{"formula": "Pd2Sn3", "sg": "#194", "xc": "mBEEF", "E_f [eV atom⁻¹]": -0.55}
{"formula": "V3Ni4Pt", "sg": "#139", "xc": "r2SCAN", "E_f [eV atom⁻¹]": -0.24}
{"formula": "CsKLiCl3", "sg": "#63", "xc": "r2SCAN+rVV10", "E_f [eV atom⁻¹]": -2.22}
{"formula": "Rb2CuV2O4(PO4)2", "sg": "#14", "xc": "r2SCAN+U", "E_f [eV atom⁻¹]": -2.31}